Simulation summary

compound; symmetry; functional; transverse wave speed cT in a polycrystalline solid [km s⁻¹]; Debye temperature ΘD from the average sound velocity [K]
Al3As2Ga3P4; P3m1; PBEsol; 3.542; 424.0
Al8NP7; P-4m2; PBEsol; 4.493; 559.9